Calculated properties

1. CaSF (space group C2/m, #12): AM05 arithmetic mean of the Voigt and Reuss shear moduli 19.71 GPa, E_Hill 52.60 GPa, VRH Poisson's ratio 0.335, polycrystalline longitudinal elastic wave velocity vl 5.370 km s⁻¹, transverse sound velocity vt of the polycrystalline aggregate 2.678 km s⁻¹
2. ordered InP0.5As0.25Sb0.25 (space group I-4, #82): GFN1-xTB (tight binding) arithmetic mean of the Voigt and Reuss shear moduli 14.87 GPa, E_Hill 41.18 GPa, C11 74.18 GPa, C12 51.71 GPa, C13 52.26 GPa, C33 72.11 GPa
3. K2SiAs2 (space group Ibam): PET-MAD-S 1.6 (machine-learned potential) arithmetic mean of the Voigt and Reuss shear moduli 12.77 GPa, E_Hill 32.43 GPa, VRH Poisson's ratio 0.270, polycrystalline longitudinal elastic wave velocity vl 3.759 km s⁻¹, transverse sound velocity vt of the polycrystalline aggregate 2.111 km s⁻¹, elastic Debye temperature θD 225.9 K
4. In7NP6 (space group R3m, #160): SevenNet-l3i5 (machine-learned potential) arithmetic mean of the Voigt and Reuss shear moduli 33.14 GPa, E_Hill 84.57 GPa, C11 107.8 GPa, C12 40.31 GPa, C13 37.32 GPa, C33 120.4 GPa
5. Cd2BeSeTe2 (space group Imm2): PET-OMAD-S (machine-learned potential) arithmetic mean of the Voigt and Reuss shear moduli 18.74 GPa, E_Hill 49.92 GPa, VRH Poisson's ratio 0.332, polycrystalline longitudinal elastic wave velocity vl 3.626 km s⁻¹, transverse sound velocity vt of the polycrystalline aggregate 1.819 km s⁻¹, elastic Debye temperature θD 200.6 K
6. In4GeSb2Te (space group I-42m, #121): SG4 arithmetic mean of the Voigt and Reuss shear moduli 19.09 GPa, E_Hill 49.83 GPa, C11 58.92 GPa, C12 34.55 GPa, C13 33.90 GPa, C33 60.22 GPa
7. PbZn3Se2STe (space group Cm): PBEsol arithmetic mean of the Voigt and Reuss shear moduli 17.80 GPa, E_Hill 47.27 GPa, VRH Poisson's ratio 0.328, polycrystalline longitudinal elastic wave velocity vl 3.409 km s⁻¹, transverse sound velocity vt of the polycrystalline aggregate 1.727 km s⁻¹
8. neptunium diboride (space group P6/mmm, #191): r²SCAN (remark: doubtful) arithmetic mean of the Voigt and Reuss shear moduli 176.2 GPa, E_Hill 370.9 GPa, C11 329.4 GPa, C12 -11.78 GPa, C13 61.11 GPa, C33 383.3 GPa
9. RuNi8 (space group I4/mmm, #139): MACE-MPA-0 (machine-learned potential) arithmetic mean of the Voigt and Reuss shear moduli 97.89 GPa, E_Hill 255.0 GPa, C11 369.4 GPa, C12 101.6 GPa, C13 173.9 GPa, C33 300.2 GPa
10. PbSi4C5 (space group Cm, #8): PET-OMat-S (machine-learned potential) arithmetic mean of the Voigt and Reuss shear moduli 149.2 GPa, E_Hill 349.3 GPa, VRH Poisson's ratio 0.170, polycrystalline longitudinal elastic wave velocity vl 8.382 km s⁻¹, transverse sound velocity vt of the polycrystalline aggregate 5.283 km s⁻¹, elastic Debye temperature θD 760.6 K
11. TaNb2SiGe (space group Cmmm, #65), 2 + 2 superlattice: PET-MAD-S 1.6 (machine-learned potential) arithmetic mean of the Voigt and Reuss shear moduli 96.72 GPa, E_Hill 244.1 GPa, maximum phonon frequency at Γ (simulation cell) 404.2 1/cm, VRH Poisson's ratio 0.262, polycrystalline longitudinal elastic wave velocity vl 5.585 km s⁻¹, transverse sound velocity vt of the polycrystalline aggregate 3.172 km s⁻¹
12. Zr6In2N (space group Fm-3m, #225): PET-OMAD-S (machine-learned potential) arithmetic mean of the Voigt and Reuss shear moduli 41.84 GPa, E_Hill 111.9 GPa, C11 152.9 GPa, C12 94.76 GPa, C44 53.39 GPa, VRH Poisson's ratio 0.337
13. In2SnF6 (space group C2/m, #12): PET-OMat-S (machine-learned potential) arithmetic mean of the Voigt and Reuss shear moduli 6.38 GPa, E_Hill 16.67 GPa, VRH Poisson's ratio 0.307, polycrystalline longitudinal elastic wave velocity vl 2.323 km s⁻¹, transverse sound velocity vt of the polycrystalline aggregate 1.227 km s⁻¹, elastic Debye temperature θD 150.1 K
14. CaLi2Al (space group P6_3/mmc, #194): PET-OMAD-S (machine-learned potential) arithmetic mean of the Voigt and Reuss shear moduli 14.35 GPa, E_Hill 35.91 GPa, C11 55.94 GPa, C12 19.13 GPa, C13 13.52 GPa, C33 27.55 GPa
15. DyPtSi3 (space group I4mm, #107): MACE-MPA-0 (machine-learned potential) arithmetic mean of the Voigt and Reuss shear moduli 47.49 GPa, E_Hill 127.3 GPa, C11 173.8 GPa, C12 85.85 GPa, C13 116.6 GPa, C33 248.3 GPa
16. SrYAgSe3 (space group C2/m): PET-MAD-S 1.6 (machine-learned potential) arithmetic mean of the Voigt and Reuss shear moduli 23.21 GPa, E_Hill 60.52 GPa, VRH Poisson's ratio 0.304, polycrystalline longitudinal elastic wave velocity vl 3.879 km s⁻¹, transverse sound velocity vt of the polycrystalline aggregate 2.059 km s⁻¹, elastic Debye temperature θD 230.2 K
17. HgBr3 (space group C2, #5): PET-OMat-S (machine-learned potential) arithmetic mean of the Voigt and Reuss shear moduli 1.43 GPa, E_Hill 3.56 GPa, VRH Poisson's ratio 0.244, polycrystalline longitudinal elastic wave velocity vl 1.009 km s⁻¹, transverse sound velocity vt of the polycrystalline aggregate 0.587 km s⁻¹, elastic Debye temperature θD 54.90 K
18. Ga5N2PSb2 (space group R3m, #160): PET-MAD-S 1.6 (machine-learned potential) arithmetic mean of the Voigt and Reuss shear moduli 25.48 GPa, E_Hill 68.50 GPa, C11 92.56 GPa, C12 58.80 GPa, C13 53.22 GPa, C33 158.0 GPa
19. CaB2O3F2 (space group P31m): r²SCAN (remark: doubtful: two programs disagree under PBEsol) arithmetic mean of the Voigt and Reuss shear moduli 55.82 GPa, E_Hill 139.1 GPa, VRH Poisson's ratio 0.246
20. Rb2Li2ZrTe4 (space group C222, #21): PET-MAD-S 1.6+D3(BJ) (machine-learned potential) arithmetic mean of the Voigt and Reuss shear moduli 8.33 GPa, E_Hill 21.16 GPa, VRH Poisson's ratio 0.270, polycrystalline longitudinal elastic wave velocity vl 2.502 km s⁻¹, transverse sound velocity vt of the polycrystalline aggregate 1.405 km s⁻¹, elastic Debye temperature θD 143.1 K
21. LiVPtZn (space group F-43m, #216), on the lattice of LiNbPtZn: N12 arithmetic mean of the Voigt and Reuss shear moduli 57.19 GPa, E_Hill 143.3 GPa, C11 135.7 GPa, C12 77.14 GPa, C44 89.34 GPa, VRH Poisson's ratio 0.253
22. YGaCu2Te4 (space group P2/m, #10): PBEsol arithmetic mean of the Voigt and Reuss shear moduli 15.05 GPa, E_Hill 40.40 GPa, VRH Poisson's ratio 0.342, polycrystalline longitudinal elastic wave velocity vl 3.153 km s⁻¹, transverse sound velocity vt of the polycrystalline aggregate 1.544 km s⁻¹, elastic Debye temperature θD 173.9 K
23. Sr2Li2SiGe (space group P4mm): MACE-MPA-0 (machine-learned potential) arithmetic mean of the Voigt and Reuss shear moduli 15.37 GPa, E_Hill 38.57 GPa, C11 44.93 GPa, C12 14.41 GPa, C13 20.43 GPa, C33 35.65 GPa